CoPdSn2 (10-10) [P-3m1], 3.4 Å film
functional: BLYP
remark: doubtful: it includes the strain energy of another functional's geometry
specific surface energy: 0.71 J/m2

Ag3Au3Ge10P12 (100) [C2]
functional: r2SCAN+rVV10
remark: may be polar
specific surface energy: 1.00 J/m2

Heusler Ni2NbGa (100), half a layer of Ni termination above NbGa
functional: r2SCAN meta-GGA
specific surface energy: 2.52 J/m2

InAl2PSb2 (11-20) [P3m1], 8.5 Å film
functional: DFT (PBEsol)
specific surface energy: 0.46 J/m2

ordered BeGeAs1.5P0.5 (101) [C2]
functional: r2SCAN meta-GGA
specific surface energy: 1.02 J/m2

orthorhombic LaYO3 [Pnma], (010) surface, ending in half a plane of LaO over O
functional: r2SCAN meta-GGA
specific surface energy: 1.59 J/m2

MgScRhO4 (110) [Imma], half a layer of Mg termination above 2 O
functional: r2SCAN meta-GGA
specific surface energy: 1.56 J/m2

Zr3Zn3O (110) [Fd-3m]
functional: DFT (PBEsol)
specific surface energy: 1.78 J/m2